First-principles data

Task: estimate the r2SCAN result for NaLiMn2F6 (space group Pc).
Answer: total spin moment 0.00 μB per formula unit

Task: estimate the PBE result for Co$_{3}$Re (space group Imm2, No. 44) (remark: another spin order may be lower).
Answer: total spin moment 2.64 μB per formula unit